Computed values

Formula & Symmetry & Theory & Magnon bandwidth [meV] \\
\hline
CaLaMgZn & No. 99 & r2SCAN & 206 \\